Simulation summary

* orthorhombic SnAs2 (Pbam, #55): r²SCAN+rVV10 mass per unit volume 5.49 g/cm^3, energy above the convex hull of competing phases 18 meV per atom, E_coh per atom 3.25 eV atom⁻¹
* orthorhombic NbPd3Te3 (Amm2, #38): r²SCAN+rVV10 mass per unit volume 8.70 g/cm^3, energy above the convex hull of competing phases 51 meV per atom, E_coh per atom 4.36 eV atom⁻¹, D(EF) 0.43 per eV per atom
* cubic SiO2 (Ia-3d, #230): DFT-PBEsol mass per unit volume 2.28 g/cm^3, energy above the convex hull of competing phases 10 meV per atom [lab value: SiO2 (hexagonal): density = 2650 kg/m³ (298 K)]
* tetragonal Ge3Si (I-42d, #122): DFT-r2SCAN mass per unit volume 4.63 g/cm^3, energy above the convex hull of competing phases 7 meV per atom, E_coh per atom 4.07 eV atom⁻¹
* a-GeAsSe (atomic ratio Ge:As:Se = 14:22:64): r²SCAN+rVV10 (remark: a learned potential made the glass) dens. 4.23 g/cm^3
* rhombohedral Mg3InGaO6 (R3m, #160): DFT-r2SCAN mass per unit volume 4.55 g/cm^3, energy above the convex hull of competing phases 54 meV per atom, E_coh per atom 4.96 eV atom⁻¹
* tetragonal CaPtO2 (P4/mbm, #127): DFT-r2SCAN mass per unit volume 8.14 g/cm^3, E_coh per atom 5.15 eV atom⁻¹
* Th3Bi2As (P-3m1): r²SCAN+rVV10 mass per unit volume 10.51 g/cm^3, energy above the convex hull of competing phases 24 meV per atom, E_coh per atom 5.56 eV atom⁻¹, D(EF) 0.83 per eV per atom
* triclinic SiPO3N (P1, #1): DFT-r2SCAN mass per unit volume 2.47 g/cm^3, energy above the convex hull of competing phases 57 meV per atom, E_coh per atom 5.66 eV atom⁻¹
* ZrWCuSi metallic glass (atomic ratio Zr:W:Cu:Si = 65:14:12:9): DFT-r2SCAN (remark: a learned potential made the glass) dens. 7.90 g/cm^3
* orthorhombic DyCrSe3 (Pnma, #62): r²SCAN+rVV10 mass per unit volume 7.13 g/cm^3, energy above the convex hull of competing phases 35 meV per atom
* monoclinic Ba2SmMgN3 (Cm, #8): DFT-r2SCAN mass per unit volume 5.63 g/cm^3, energy above the convex hull of competing phases 100 meV per atom, D(EF) 0.23 per eV per atom